Within r²SCAN, HfNi4P2 (space group P4_2/mnm, #136) is found to have a constant-pressure heat capacity at 300 K of 163.1 J/(mol K), a specific heat c at T = 300 K of 0.343 J/g·K and an electronic heat capacity of 3.5 J/(mol K).

L12 NbRu3 was studied in r²SCAN, where its constant-pressure heat capacity at 300 K equals 100.0 J/(mol K), its specific heat c at T = 300 K equals 0.253 J/g·K and its electronic heat capacity equals 3.2 J/(mol K).

Within r²SCAN, CaRhIn (space group Pnma, #62) is found to have a constant-pressure heat capacity at 300 K of 74.7 J/(mol K), a specific heat c at T = 300 K of 0.289 J/g·K and an electronic heat capacity of 0.9 J/(mol K).

Within r²SCAN, Fe2MnSi (space group Fm-3m, #225) is found to have a constant-pressure heat capacity at 300 K of 89.6 J/(mol K), a specific heat c at T = 300 K of 0.460 J/g·K and an electronic heat capacity of 1.6 J/(mol K).